DFT results

formula, symmetry, method, result
Ag₄AlGaPd₄, Cmmm, r2SCAN, conventional cell volume (20 atoms) 311.0 Å³
Co₄GeSi₃, R3, GFN1-xTB (tight binding), "cell volume (hexagonal axes, 24 atoms) 278.1 Å³"
Au2InGe, Pmmn, r2SCAN, cell volume V (8 atoms) 166.5 Å³; volume per atom 20.81 Å³
Zr3STe3Se2, P1, r²SCAN+D3(BJ), cell volume 254.4 Å³; number of atoms in the cell 9
CuGe₂Ni, Pmma, r2SCAN, volume of the conventional unit cell 115.6 Å³; number of atoms in the cell 8; volume per atom 14.45 Å³
AgCuTe₂Tl₂, P2₁/m, r²SCAN+rVV10, unit cell volume 310.1 Å³; number of formula units Z 2
HMn₂Pd, I4̄m2, r2SCAN, volume of the conventional unit cell (Z = 2) 95.76 Å³
Np2Rh2Zn, P4/mbm, optPBE-vdW, volume of the unit cell 200.3 Å³; number of formula units Z 2
Cu₂Sc, I4/mmm, vdW-DF3-opt2, conventional cell volume (Z = 2) 89.22 Å³
Fe₃Ni₂Pd₄, C2/m, PBEsol, volume of the unit cell (18 atoms) 229.6 Å³
Nb4SnAuC2, C2/m, HSE06, unit-cell volume 487.3 Å³; number of atoms in the cell 32
Co₃Si₅W, I4̄m2, LDA, volume of the unit cell 231.6 Å³; number of atoms in the cell 18
Ag₂CuIn, P4/mmm, PET-OMAD-S (machine-learned potential), unit cell volume (4 atoms) 65.59 Å³
Mn₃V₈W, P4̄m2, SevenNet-0 (machine-learned potential), unit cell volume 159.5 Å³; number of formula units Z 1; volume per atom 13.29 Å³
CoFeNi₆, Cmmm, PBEsol, volume of the conventional unit cell (Z = 4) 336.5 Å³
B₂O₆SnZn, R3̄, HSE06, "volume of the unit cell (hexagonal axes, 30 atoms) 290.1 Å³"